{"formula": "La4YGa5", "sg": "P4/mmm", "xc": "DFT-r2SCAN", "compression modulus [GPa]": 59}
{"formula": "Y4RhZn2Al", "sg": "R-3m", "xc": "DFT-r2SCAN", "bare intraband plasma frequency ħω_p [eV]": 3.61, "minimum principal-axis bare plasma energy ħω_p,min [eV]": 3.15, "lowest bulk plasmon energy [eV]": 12.68, "solar-weighted absorptance of an optically thick sample [%]": 45, "fraction of daylight transmitted by a 10-nm-thick film [%]": 31, "hyperbolic bandwidth [eV]": 0.00}
{"formula": "Ag2P2O5F2", "sg": "C2/c", "case": "electrons", "xc": "r²SCAN+SOC", "Seebeck coefficient (1e+18 cm⁻³ doping, 600 K) [uV/K]": -494, "Seebeck coefficient (1e+19 cm⁻³ doping, 600 K) [uV/K]": -298, "Seebeck coefficient (1e+20 cm⁻³ doping, 600 K) [uV/K]": -124}
{"formula": "Cl5 Pa1 Rb1", "sg": "C2/c", "xc": "r²SCAN+rVV10 shifted to the HSE06 gap", "optical absorption edge at 1 μm⁻¹ (direct transitions only) [eV]": 4.53, "theoretical onset energy in excess of the band gap Eg [eV]": 1.24, "optical absorption edge at 10 μm⁻¹ (direct transitions only) [eV]": 6.62, "coefficient of direct absorption for 589 nm light [per μm]": 0.00, "theoretical maximum power conversion efficiency of a 0.5 μm thick solar cell from direct absorption [%]": 0.3}
{"formula": "Al1 Cu2 Pt1", "sg": "C2/m", "xc": "DFT-HSE06", "remark": "doubtful: it includes the strain energy of another functional's geometry", "formation energy per atom [eV/atom]": -0.52}
{"formula": "La2 Na1 O6 Pt1", "sg": "P21/c", "xc": "DFT-r2SCAN", "theoretical band-gap energy [eV]": 0.00}
{"formula": "Fe1 Ir1 Zr2", "sg": "P4/mmm", "xc": "DFT-r2SCAN", "EFG tensor eigenvalue Vzz for Zr [×10²¹ V/m²]": -0.29, "η of the EFG at Zr": 0.00, "Zr NQCC (absolute value) [MHz]": 1.25, "max. NQR freq. (Zr) [MHz]": 0.376, "EFG tensor eigenvalue Vzz for Fe [×10²¹ V/m²]": 1.97, "η of the EFG at Fe": 0.00}
{"formula": "As3 Sn1 Te4 Y8", "sg": "R-3m", "xc": "r²SCAN+rVV10", "volume-normalised absorption cross-section of a small spherical particle in water over 400–700 nm [μm²/μm³]": 12, "volume-normalised absorption cross-section of a small spherical particle in water over 700–1350 nm [μm²/μm³]": 12}
{"formula": "Mn1 O4 Ti2", "sg": "I41/a", "xc": "r²SCAN+U", "E_hull [meV/atom]": 0.0, "D_calc [g/cm³]": 4.38, "experiment": "Mn1 O4 Ti2 (spinel, Fd-3m): density = 4.37 g/cm³ (pycnometry)"}
{"formula": "Al1 Co2 Pr2", "sg": "Immm", "xc": "DFT-r2SCAN", "lightness in the CIE L*a*b* color space": 80, "a* value": 0.00, "CIELAB b* (+ yellow, − blue)": 1, "CIELAB chroma": 1}
{"formula": "stannite Cu2CoGeS4", "xc": "DFT-r2SCAN", "rigidity modulus [GPa]": 37.7, "E [GPa]": 98.2, "Poisson ratio": 0.30, "D_calc [g/cm³]": 4.43, "B [GPa]": 83.7, "universal anisotropic index": 0.85, "experiment": "density = 4.348 g/cm³ (tetragonal, X-ray density)"}
{"formula": "Al4 Ca2 Cu3 Pt1", "sg": "P-4m2", "xc": "DFT-r2SCAN", "resistivity–mean free path product along the worst axis [×10⁻¹⁶ Ω m²]": 25.0}